First-principles data

LaPtAuAl5 (Imm2) / r2SCAN / interband ε2 (0.5 eV) 38 / interband ε2 (0.75 eV) 21 / interband ε2 (1 eV) 25 / interband ε2 (1.25 eV) 25 / interband ε2 (1.5 eV) 27 / interband ε2 (2 eV) 28
trigonal Y2Au7Al12 (P-3, No. 147) / r2SCAN / interband ε2 (3 eV) 16 / interband ε2 (5 eV) 5.5
tetragonal Y2AgAu (P4/mmm, No. 123) / r2SCAN / interband ε2 (0.5 eV) 64 / interband ε2 (0.75 eV) 50 / interband ε2 (1 eV) 24 / interband ε2 (1.25 eV) 10 / interband ε2 (1.5 eV) 6.2 / interband ε2 (2 eV) 5.5
hexagonal Mg5Pd3Zn (P6_3/mcm, No. 193) / r2SCAN / interband ε2 (3 eV) 5.9 / interband ε2 (5 eV) 3.9
monoclinic Ba3Ag2Ge2 (C2/m, No. 12) / r2SCAN / interband ε2 (0.5 eV) 18 / interband ε2 (0.75 eV) 15 / interband ε2 (1 eV) 18 / interband ε2 (1.25 eV) 15 / interband ε2 (1.5 eV) 13 / interband ε2 (2 eV) 13
Ti2CuSn (P4/mmm) / r2SCAN / interband ε2 (3 eV) 12 / interband ε2 (5 eV) 12
Tb4RhIn (F-43m) / r2SCAN / interband ε2 (0.5 eV) 78 / interband ε2 (0.75 eV) 51 / interband ε2 (1 eV) 41 / interband ε2 (1.25 eV) 34 / interband ε2 (1.5 eV) 21 / interband ε2 (2 eV) 16
monoclinic Ca2YHfBi4 (P2/m, No. 10) / r2SCAN+rVV10 / interband ε2 (0.5 eV) 9.4 / interband ε2 (0.75 eV) 15 / interband ε2 (1 eV) 19 / interband ε2 (1.25 eV) 19 / interband ε2 (1.5 eV) 15 / interband ε2 (2 eV) 9.6
RuPdZnAl (F-43m) / r2SCAN / interband ε2 (0.5 eV) 17 / interband ε2 (0.75 eV) 17 / interband ε2 (1 eV) 17 / interband ε2 (1.25 eV) 20 / interband ε2 (1.5 eV) 22 / interband ε2 (2 eV) 14
tetragonal Au7InAl2 (I4/mmm, No. 139) / r2SCAN / interband ε2 (0.5 eV) 175 / interband ε2 (0.75 eV) 99 / interband ε2 (1 eV) 48 / interband ε2 (1.25 eV) 26 / interband ε2 (1.5 eV) 16 / interband ε2 (2 eV) 11
SrPdAg (Cmcm) / r2SCAN / interband ε2 (3 eV) 6.9 / interband ε2 (5 eV) 3.7
tetragonal SrAg2Ga2 (I4/mmm, No. 139) / r2SCAN / interband ε2 (0.5 eV) 40 / interband ε2 (0.75 eV) 34 / interband ε2 (1 eV) 16 / interband ε2 (1.25 eV) 16 / interband ε2 (1.5 eV) 22 / interband ε2 (2 eV) 12
La4IrTe2S (P2/m) / r2SCAN+rVV10 / interband ε2 (3 eV) 9.8 / interband ε2 (5 eV) 9.6
tetragonal ScCo2SiB (I4mm, No. 107) / r2SCAN / interband ε2 (3 eV) 12 / interband ε2 (5 eV) 7.2
orthorhombic ZrCoSi2 (Immm, No. 71) / r2SCAN / interband ε2 (0.5 eV) 40 / interband ε2 (0.75 eV) 33 / interband ε2 (1 eV) 26 / interband ε2 (1.25 eV) 21 / interband ε2 (1.5 eV) 15 / interband ε2 (2 eV) 19
orthorhombic Rh4PtB2 (Ima2, No. 46) / r2SCAN / interband ε2 (3 eV) 13 / interband ε2 (5 eV) 7.9